When TiNbCo6 (space group P4/mmm, tetragonal) is calculated with PBEsol, the unit cell volume (Z = 1) is 89.70 Å³ and the volume per atom is 11.21 Å³. When In3Al2GaSb6 (space group C2) is calculated with PET-OMAD-S (machine-learned potential), the unit cell volume (Z = 2) is 759.7 Å³. When KSb2 (space group Fd-3m, cubic) is calculated with PET-OMAD-S (machine-learned potential), the unit cell volume is 739.9 Å³, the number of atoms in the cell is 24 and the volume per atom is 30.83 Å³. When Cd3SSeTe (space group P3m1, trigonal) is calculated with SevenNet-0 (machine-learned potential), the unit cell volume is 184.1 Å³ and the number of atoms in the cell is 6. We ran PBE+D3(BJ) on InGaSb2 (space group P3m1, trigonal) and found that its unit cell volume is 129.0 Å³, its number of formula units Z is 1 and its volume per atom is 32.25 Å³. When ZrSn3O8 (space group I-42m) is calculated with PET-OMat-S (machine-learned potential), the unit cell volume is 284.6 Å³ and the number of formula units Z is 2. When MnFePtNi (space group P4mm) is calculated with MACE-MPA-0 (machine-learned potential) (remark: not the ground state), the unit cell volume is 53.98 Å³ and the number of atoms in the cell is 4. When Sr2TiSnO6 (space group I4/m) is calculated with PET-OMat-S+D3(BJ) (machine-learned potential), the unit cell volume (20 atoms) is 254.7 Å³ and the volume per atom is 12.73 Å³. We ran r2SCAN on ScRu3Au (space group Pmma, orthorhombic) and found that its unit cell volume is 1241 Å³, its number of formula units Z is 16 and its volume per atom is 15.51 Å³. We ran PBE+D3(BJ) on BiSbSe2Br2 (space group P2_1/m, monoclinic) and found that its unit cell volume is 345.0 Å³, its number of atoms in the cell is 12 and its volume per atom is 28.75 Å³. When HgCdZnTe3 (space group P3m1, trigonal) is calculated with PBE+D3(BJ), the unit cell volume (6 atoms) is 197.9 Å³. We ran LDA on cinnabar (HgS) (space group P3_221, trigonal) and found that its unit cell volume (6 atoms) is 127.7 Å³. When Hf4S5Te3 (space group P3m1, trigonal) is calculated with LDA, the unit cell volume is 283.6 Å³ and the number of formula units Z is 1. We ran r2SCAN on NaPdPtO4 (space group Imma, orthorhombic) and found that its unit cell volume (28 atoms) is 357.3 Å³ and its volume per atom is 12.76 Å³. When η-TiNi3 (space group P63/mmc) is calculated with RPBE, the unit cell volume (Z = 4) is 193.3 Å³ and the volume per atom is 12.08 Å³. When Cu2GaAlS4 (space group I-4, tetragonal) is calculated with PBEsol, the unit cell volume is 290.5 Å³, the number of formula units Z is 2 and the volume per atom is 18.16 Å³.